DFT results

Formula; Symmetry; System; Theory; Meta-GGA (r2SCAN) adsorption energy for *O [eV]
Nb2TcOs; Fm-3m; (110) surface; r2SCAN; -2.574